When Cd₃Sn₃S₄Se₂ [C2/m, no. 12] is calculated with r²SCAN, the volume of the conventional unit cell (Z = 2) is 563.7 Å³.
We ran PET-OMAD-S (machine-learned potential) on LuRhH6 [R-3m] and found that its cell volume (hexagonal axes) is 181.9 Å³ and its number of atoms in the cell is 24.